crystal; symmetry; method; result
KVO2(SeO4)·H2O; P2_1/c; DFT (r2SCAN); "effective mass of holes at 19° to the c-axis 8.9 mₑ; hole eff. mass (19° from bc-plane normal) 11 mₑ"
FO2V; P1; DFT (r2SCAN); "a-axis hole effective mass 2.0 mₑ; hole mass along an axis tilted 26° from [1−11] 34 mₑ"
Sr2P2S6·10H2O; P-1; r²SCAN+rVV10; effective hole mass along a direction 4 degrees from the crystallographic b axis 17 mₑ
potassium samarium plutonium telluride K2SmPuTe4; P2/m; r²SCAN+rVV10; "hole band mass in a direction inclined at 3° to [100] 0.37 mₑ; m*_h,b 1.2 mₑ; hole eff. mass (3° from ab-plane normal) 4.6 mₑ"
NpBr6Cl; C2/m; r²SCAN+rVV10; "hole effective mass along c 1.6 mₑ; m*_h,b 32 mₑ; hole effective mass perpendicular to the bc plane 42 mₑ"
O7P2Ti; P2_1/c; DFT (r2SCAN); "hole band mass in a direction inclined at 2° to [100] 4.8 mₑ; hole eff. mass (2° from ab-plane normal) 48 mₑ"
Cs2Pu2O7; C2/m; DFT (r2SCAN); "a-axis hole effective mass 1.4 mₑ; m*_h,b 2.0 mₑ"
C14H16BrNO4; P2_1; r²SCAN+rVV10; m*_h,b 1.0 mₑ
TlMnBrCl2; P4/mmm; r²SCAN+U+rVV10; "in-plane (ab) hole effective mass 2.6 mₑ; hole effective mass along c 1.6 mₑ"
Mg3TeO6; R-3; DFT (r2SCAN); "in-plane (ab) hole effective mass 6.4 mₑ; hole effective mass along c 6.7 mₑ"
TlBe2F5; C2/c; DFT (r2SCAN); "a-axis hole effective mass 2.4 mₑ; m*_h,b 3.2 mₑ"
rubidium calcium protactinium selenide Rb3Ca2PaSe6; C2/m; r²SCAN+rVV10; "hole band mass in a direction inclined at 8° to [100] 2.8 mₑ; m*_h,b 3.2 mₑ; hole eff. mass (8° from ab-plane normal) 7.7 mₑ"